First-principles data

r2SCAN+rVV10 predicts that glassy In₂O₃-Al₂O₃-HfO₂ (molar ratio 65.5:11.5:23) (remark: a learned potential made the glass) has a phonon contribution to the entropy at 300 K of 2.55 k_B per atom and a vibrational zero-point energy of 64.6 meV per atom.

r2SCAN+rVV10 predicts that amorphous Ga45In36Sn11Zn8 oxide (remark: a learned potential made the glass) has a phonon contribution to the entropy at 300 K of 2.49 k_B per atom and a vibrational zero-point energy of 66.0 meV per atom.

DFT-r2SCAN gives NpSi [Pnma, orthorhombic] an energy above the convex hull of 0.0 meV per atom, a cohesion energy of 5.14 eV atom⁻¹, a DOS at EF of 0.61 per eV per atom, an unrenormalised electronic heat capacity coefficient of 2.88 mJ/(mol K²), a D_calc of 9.74 g/cm^3 and a heat of formation with spin-orbit effects included of -0.573 eV atom⁻¹.

DFT-r2SCAN gives PtLa₂CaSr [P4/mmm, tetragonal] an energy above the convex hull of 82 meV per atom, a cohesion energy of 3.96 eV atom⁻¹, a DOS at EF of 1.00 per eV per atom, an unrenormalised electronic heat capacity coefficient of 11.75 mJ/(mol K²), a D_calc of 5.07 g/cm^3 and a heat of formation with spin-orbit effects included of -0.465 eV atom⁻¹.

PBEsol+DMFT gives B2 VRu [Pm-3m] a linear specific heat coefficient γ of 10.092 mJ/(mol K²).

DFT-r2SCAN predicts that Ge3N4 [I-43d] has a vibrational entropy at 50 K of 3.5 J/(mol K), a vibrational entropy at 100 K of 18.9 J/(mol K), a vibrational entropy at 200 K of 60.9 J/(mol K), a vibrational entropy at 298 K of 100.1 J/(mol K), a vibrational entropy at 600 K of 195.3 J/(mol K) and a vibrational entropy at 1000 K of 277.2 J/(mol K). In the lab, Ge3N4 (phase not stated) shows a standard entropy of 167 J/(mol K) (298 K).

DFT-r2SCAN predicts that HgSnS₂ [R3m, rhombohedral] has a minimum optical phonon frequency ω_min at the Γ point (imaginary modes negative) of 17.20 cm^-1, an isotropically averaged linear thermal expansion coefficient (TEC) at 300 K of 8.956 ppm/°C, a basal-plane linear expansion coefficient α⊥ at 300 K of 11.86 ppm/°C, a linear thermal expansivity along c at 300 K of 3.156 ppm/°C, a Grüneisen constant γ at 300 K of 0.591 and an isobaric heat capacity at 300 K of 95.92 J/(mol K).

PBEsol+DMFT gives Ti2SSeTe2 [P3m1] a linear specific heat coefficient γ of 8.220 mJ/(mol K²).

PBEsol+DMFT at 600 K with a fixed double counting gives Ti₅Ge₃ [P6₃/mcm, hexagonal] a spectral weight on magnetic ions normalised to the total at the poorer edge of the DMFT energy gap, assigned 0 if there is no gap or a broad band sets it of 0.00 % and an electronic heat capacity coefficient by DMFT of 16.16 mJ/(mol K²).

DFT-r2SCAN gives PdUGe [Pnma, orthorhombic] an energy above the convex hull of 0.0 meV per atom, a cohesion energy of 5.14 eV atom⁻¹, a DOS at EF of 0.63 per eV per atom, an unrenormalised electronic heat capacity coefficient of 4.44 mJ/(mol K²), a D_calc of 11.46 g/cm^3 and a heat of formation with spin-orbit effects included of -0.655 eV atom⁻¹.

r2SCAN+rVV10 gives GaAgSiSe₄ [I4̄, tetragonal] an isochoric molar heat capacity at 50 K of 63.0 J/(mol K), an isochoric molar heat capacity at 100 K of 110.6 J/(mol K), an isochoric molar heat capacity at 200 K of 148.4 J/(mol K), an isochoric molar heat capacity at 298 K of 161.0 J/(mol K), an isochoric molar heat capacity at 600 K of 170.8 J/(mol K) and an isochoric molar heat capacity at 1000 K of 173.6 J/(mol K).

DFT-r2SCAN gives NiMnBaAs₂ [I4̄m2, tetragonal] an energy above the convex hull of 52 meV per atom, a cohesion energy of 3.95 eV atom⁻¹, a DOS at EF of 0.42 per eV per atom, an unrenormalised electronic heat capacity coefficient of 4.95 mJ/(mol K²) and a D_calc of 6.21 g/cm^3.

PBEsol+DMFT gives titanium monosilicide (TiSi) [P4/mmm, tetragonal] a linear specific heat coefficient γ of 2.720 mJ/(mol K²).

PET-OMat, harmonic, on a structure that the potential relaxed and DFT didn't gives Nb₂TaSe₅ [P2₁/m, monoclinic] an ω_upper/ω_lower of the lowest phonon gap (MLIP, 1 if none) of 1, a ZPE (MLIP) of 31.8 meV per atom and a vibrational entropy at 298 K from a machine-learning potential of 262.4 J/(mol K).

PET-OMAD-S (machine-learned potential) predicts that hcp ruthenium metal (Ru) [P6₃/mmc, hexagonal] has an entropy (298.15 K) of 26.82 J/(mol K). Experiment gives Ru (P63/mmc) a standard entropy of 28.53 J/(mol K) (hcp, 298 K).

DFT-r2SCAN gives SnPdNiMg [F4̄3m, cubic] an energy above the convex hull of 57 meV per atom, a cohesion energy of 3.85 eV atom⁻¹, a DOS at EF of 0.42 per eV per atom, an unrenormalised electronic heat capacity coefficient of 3.92 mJ/(mol K²), a D_calc of 8.21 g/cm^3 and a heat of formation with spin-orbit effects included of -0.414 eV atom⁻¹.

DFT-r2SCAN gives Ir₂TiMg [P4/mmm, tetragonal] an energy above the convex hull of 11 meV per atom, a cohesion energy of 6.01 eV atom⁻¹, a DOS at EF of 0.15 per eV per atom, an unrenormalised electronic heat capacity coefficient of 1.44 mJ/(mol K²), a D_calc of 12.84 g/cm^3 and a heat of formation with spin-orbit effects included of -0.832 eV atom⁻¹.

DFT-r2SCAN predicts that Ti8Bi2Sb [C2/m] has an energy above the convex hull of 57 meV per atom, a cohesion energy of 4.29 eV atom⁻¹, a DOS at EF of 0.44 per eV per atom, an unrenormalised electronic heat capacity coefficient of 11.4 mJ/(mol K²), a D_calc of 7.40 g/cm^3 and a heat of formation with spin-orbit effects included of -0.219 eV atom⁻¹.

DFT-r2SCAN predicts that AgGa5Bi [P4/mmm] has an energy above the convex hull of 160 meV per atom, a cohesion energy of 2.61 eV atom⁻¹, a DOS at EF of 0.34 per eV per atom, an unrenormalised electronic heat capacity coefficient of 5.60 mJ/(mol K²), a D_calc of 7.61 g/cm^3 and a heat of formation with spin-orbit effects included of 0.158 eV atom⁻¹.

PBEsol+DMFT gives CrB-type vanadium monoboride (VB) (-4.5% [010] uniaxial strain) a linear specific heat coefficient γ of 1.592 mJ/(mol K²).

DFT-r2SCAN predicts that SnZrHf₂ [Cmcm, orthorhombic] has an energy above the convex hull of 8 meV per atom, a cohesion energy of 5.79 eV atom⁻¹, a DOS at EF of 0.50 per eV per atom, an unrenormalised electronic heat capacity coefficient of 4.68 mJ/(mol K²), a D_calc of 10.31 g/cm^3 and a heat of formation with spin-orbit effects included of -0.367 eV atom⁻¹.

DFT-r2SCAN gives Hf₃Ca₂S₈ [C2/m, monoclinic] a vibrational entropy at 50 K of 43 J/(mol K), a vibrational entropy at 100 K of 129 J/(mol K), a vibrational entropy at 200 K of 285 J/(mol K), a vibrational entropy at 298 K of 396 J/(mol K), a vibrational entropy at 600 K of 612 J/(mol K) and a vibrational entropy at 1000 K of 776 J/(mol K).

PBEsol+DMFT gives niobium(IV) oxide (NbO2) [P1̄, triclinic] a linear specific heat coefficient γ of 2.130 mJ/(mol K²).

r2SCAN+rVV10 gives VRhTe₄ [Cm, monoclinic] an energy above the convex hull of 69 meV per atom, a cohesion energy of 3.91 eV atom⁻¹, a DOS at EF of 0.49 per eV per atom, an unrenormalised electronic heat capacity coefficient of 6.96 mJ/(mol K²), a D_calc of 7.31 g/cm^3 and a heat of formation with spin-orbit effects included of -0.442 eV atom⁻¹.